* MnPaTeS2 [P21/m]: r2SCAN shifted to the HSE06 gap calculated absorption onset relative to the band gap 0.04 eV, direct absorption onset at α = 10 μm⁻¹ 0.96 eV, α_dir(589 nm) 24 per μm, ideal solar cell efficiency for a 0.5 μm thick absorber with direct absorption only 26.6 %
* Ga4AlSb5 [R3m]: r2SCAN + SOC (remark: The undoped crystal's own electrons and holes change the coefficient by 10 μV/K or more up to 10¹⁸ per cm³ at 600 K and up to 10¹⁹ at 900 K, and the second set's often at heavier doping and lower temperature too. Those values, of which some even have their sign reversed, hang on the gap, and on giving electrons and holes the same relaxation time. r2SCAN usually makes a gap too narrow. HSE06 gives these bands a gap of 0.76 eV) intrinsic charge-carrier density (ni, 300 K) 4.2e+14 per cm³, intrinsic charge-carrier density (ni, 600 K) 1.1e+17 per cm³, intrinsic charge-carrier density (ni, 900 K) 1.3e+18 per cm³
* Ru4MnNb3 [Pmmm]: r2SCAN meta-GGA volume dependence of the magnetic moment, ∂ln m/∂ln V 0.85, hydrostatic bulk modulus 231 GPa
* Cr3Te4 [C2/m]: HSE06 hybrid DFT calculated spin-resolved band gap (one channel) 1.09 eV